| formula | symmetry | case | method | result |
|---|---|---|---|---|
| orthorhombic HfAsTe | Immm, #71 | - | r²SCAN, harmonic | ratio of upper to lower edge energy of the lowest-energy phonon gap with the r2SCAN meta-GGA (taken as 1 if gapless) 1; r2SCAN-calculated energy of zero-point motion 26.1 meV per atom; phonon entropy at 298 K calculated with r2SCAN 109.2 J/(mol K) |
| L12 Pd₃Fe | - | - | r²SCAN, harmonic | ratio of upper to lower edge energy of the lowest-energy phonon gap with the r2SCAN meta-GGA (taken as 1 if gapless) 1; r2SCAN-calculated energy of zero-point motion 27.5 meV per atom; phonon entropy at 298 K calculated with r2SCAN 142.4 J/(mol K) |
| Ba4Zr3O10 | I4/mmm | - | r²SCAN, harmonic | ratio of upper to lower edge energy of the lowest-energy phonon gap with the r2SCAN meta-GGA (taken as 1 if gapless) 1.11; r2SCAN-calculated energy of zero-point motion 49.8 meV per atom; phonon entropy at 298 K calculated with r2SCAN 450 J/(mol K) |
| monoclinic BaKBO₃ | C2/m, #12 | - | r²SCAN+rVV10, harmonic | ratio of upper to lower edge energy of the lowest-energy phonon gap with the r2SCAN meta-GGA (taken as 1 if gapless) 1.7; r2SCAN-calculated energy of zero-point motion 74.8 meV per atom; phonon entropy at 298 K calculated with r2SCAN 148.2 J/(mol K) |
| tetragonal ZrHfScBa₃O₈F | P4mm, #99 | - | r²SCAN, harmonic | ratio of upper to lower edge energy of the lowest-energy phonon gap with the r2SCAN meta-GGA (taken as 1 if gapless) 1; r2SCAN-calculated energy of zero-point motion 51.9 meV per atom; phonon entropy at 298 K calculated with r2SCAN 380 J/(mol K) |
| orthorhombic OsIr₂Te₆ | Pnma, #62 | element: Te | r²SCAN, harmonic | ratio of upper to lower edge energy of the lowest-energy phonon gap with the r2SCAN meta-GGA (taken as 1 if gapless) 1; r2SCAN-calculated energy of zero-point motion 27.4 meV per atom; phonon entropy at 298 K calculated with r2SCAN 320.4 J/(mol K); centroid of the Te-projected phonon DOS calculated with r2SCAN 151 1/cm; average force constant of the Te atoms from the r2SCAN meta-GGA 185 N/m; r2SCAN rms vibrational amplitude of Te per Cartesian direction at 0 K 0.0317 angstrom |
| ilmenite-type VCuO₃ | R3̄, #148 | element: Cu | r²SCAN, harmonic | ratio of upper to lower edge energy of the lowest-energy phonon gap with the r2SCAN meta-GGA (taken as 1 if gapless) 1.04; r2SCAN-calculated energy of zero-point motion 65.6 meV per atom; phonon entropy at 298 K calculated with r2SCAN 98.0 J/(mol K); centroid of the Cu-projected phonon DOS calculated with r2SCAN 141 1/cm; average force constant of the Cu atoms from the r2SCAN meta-GGA 86 N/m; r2SCAN rms vibrational amplitude of Cu per Cartesian direction at 0 K 0.0462 angstrom |
| half-Heusler SnNiTh | - | element: Ni | r²SCAN, harmonic | ratio of upper to lower edge energy of the lowest-energy phonon gap with the r2SCAN meta-GGA (taken as 1 if gapless) 1; r2SCAN-calculated energy of zero-point motion 22.6 meV per atom; phonon entropy at 298 K calculated with r2SCAN 119.7 J/(mol K); centroid of the Ni-projected phonon DOS calculated with r2SCAN 133 1/cm; average force constant of the Ni atoms from the r2SCAN meta-GGA 63 N/m; r2SCAN rms vibrational amplitude of Ni per Cartesian direction at 0 K 0.0478 angstrom |